Simulation summary

Within DFT-HSE06, PaCe₆O₁₂ in R3̄, No. 148 is found to have a theoretical band gap of 0.0 eV. PtSr₂As₃ in Fmmm, No. 69 was studied in r2SCAN+rVV10, where its formation energy equals -1.0 eV/atom. Within DFT-PBEsol, BaSrCu3O5 in Pm is found to have a density of states within about 0.4 eV of the Fermi level of 0.276 states/eV per atom. Within r2SCAN with spin–orbit coupling, BiPr₂N in P4/nmm, No. 129 (remark: The undoped crystal's own electrons and holes change the coefficient by 10 μV/K or more up to 10²⁰ per cm³ at 300 K, up to 10²¹ at 600 K and up to 10²¹ at 900 K, and the second set's often at heavier doping and lower temperature too. Those values, of which some even have their sign reversed, hang on the overlap, and on giving electrons and holes the same relaxation time. r2SCAN can close a real gap. In the DFT code and without spin-orbit coupling, HSE06 gives these bands no gap) is found to have a undoped conductivity over relaxation time (a, 300 K) of 27 ×10¹⁸ per Ω m s, a undoped conductivity over relaxation time (a, 600 K) of 28 ×10¹⁸ per Ω m s, a undoped conductivity over relaxation time (a, 900 K) of 33 ×10¹⁸ per Ω m s, a undoped conductivity over relaxation time (c, 300 K) of 26 ×10¹⁸ per Ω m s, a undoped conductivity over relaxation time (c, 600 K) of 30 ×10¹⁸ per Ω m s and a undoped conductivity over relaxation time (c, 900 K) of 35 ×10¹⁸ per Ω m s. Pd2Pt3Ga in C2/m was studied in DFT-r2SCAN, where its formation energy equals -0.3 eV/atom. Within r2SCAN+U, NiLiCs₂F₆ in C2/m, No. 12 is found to have a theoretical band gap of 1.2 eV. Ni₂Co in I4₁/amd, No. 141 was studied in DFT-r2SCAN, where its site moments (Co) equals 2.03 μB. Ta₂S in Pbcm, No. 57 was studied in DFT-r2SCAN, where its elastic constant (C44) equals 56.9 GPa, its elastic constant (C55) equals 76.5 GPa and its elastic constant (C66) equals 75.5 GPa. Bi₄Pd₃CaSr₂ in P4̄m2, No. 115 was studied in r2SCAN+rVV10, where its mean Bader basin volume (Sr) equals 21.2 Å³, its mean Bader basin volume (Ca) equals 14.4 Å³, its mean Bader basin volume (Pd) equals 26.3 Å³ and its mean Bader basin volume (Bi) equals 33.8 Å³. Within r2SCAN+U, orthorhombic CrLuO₃ is found to have a mean phonon frequency (Lu) of 131 cm-1, a mean phonon frequency (Cr) of 332 cm-1 and a mean phonon frequency (O) of 457 cm-1. CsLiHgF4 in P21/m was studied in DFT-r2SCAN, where its electron density of states mass equals 0.69 m_e, its effective density of conduction states at 300 K equals 1.4e+19 per cm³, its distance to the next conduction band equals 2.08 eV, its hole mass equals 17 m_e, its hole density of states mass equals 19 m_e and its effective density of valence states at 300 K equals 2e+21 per cm³. K2ReI6 in P21/c (at 300 K) was studied in r2SCAN+rVV10, where its cubic forces at classical thermal displacements percent of harmonic equals 24, its four phonon percent of heat carrying phonons scattering equals 18 and its tunnelling percent of conductivity equals 25.